Crystal  Space group  System  Method  Result
Ca<sub>4</sub>Bi<sub>2</sub>Se  Cc  H interstitial defect (H<sub>i</sub>)  r2SCAN+rVV10, against HSE06's band edges  defect's donor level, below the conduction-band bottom 1.18 eV
vacancy-ordered double perovskite cesium hexachlorotitanate  -  S atom occupying a Cl lattice site (S<sub>Cl</sub>)  r2SCAN+rVV10, against HSE06's band edges  defect's donor level, below the conduction-band bottom 1.84 eV; dopant's acceptor level above the valence-band top 2.25 eV